crystal  symmetry  method  result
Lu3TaO7  C2221  DFT-r2SCAN  Frohlich constant for electrons 3.45; binding energy of the electron polaron 254 meV; Fröhlich electron-phonon coupling parameter for holes 3.72; hole-polaron binding energy E$_{b}$ 275 meV; hole polaron effective mass 4.6 m_e
wurtzite-derived β-copper gallium oxide  -  DFT-r2SCAN  Frohlich constant for electrons 1.63; binding energy of the electron polaron 70 meV; e⁻ polaron eff. mass 1.1 m_e; averaged LO-phonon energy E$_{LO}$ 43 meV
SrHfO3  Pnma  DFT-r2SCAN  Frohlich constant for electrons 2.55; binding energy of the electron polaron 186 meV; e⁻ polaron eff. mass 1.2 m_e; averaged LO-phonon energy E$_{LO}$ 70 meV